DFT results

La3CuZn3 [Imm2]
functional: DFT (r2SCAN)
unit cell volume (Z = 2): 343.4 Å³

lutetium niobate [P21]
functional: MACE-MPA-0 (machine-learned potential)
cell volume V (12 atoms): 144.1 Å³

fcc silver
functional: r2SCAN+D4
volume of the unit cell (4 atoms): 68.22 Å³

Cs2Li6SeS3 [Cm]
functional: r2SCAN+rVV10
cell volume: 533.0 Å³
number of formula units Z: 2

Ir7RhNi2 [P3m1]
functional: DFT (r2SCAN)
unit cell volume (Z = 1): 135.6 Å³

monoclinic iron germanide
functional: DFT (r2SCAN)
unit cell volume (16 atoms): 226.9 Å³
volume per atom: 14.18 Å³

PTaO4 [Cmmm]
functional: MACE-MPA-0+D3(BJ) (machine-learned potential)
unit-cell volume (Z = 2): 119.8 Å³

AlBN2 [Cm]
functional: PET-OMAD-S (machine-learned potential)
unit cell volume (Z = 4): 138.6 Å³